ZrNbSe4 (space group P2/m) by r²SCAN+D3(BJ) → volume 23.5 A^3/atom
Zn4SnSiO8 (space group I-4) by GGA-PBEsol → volume 12.3 A^3/atom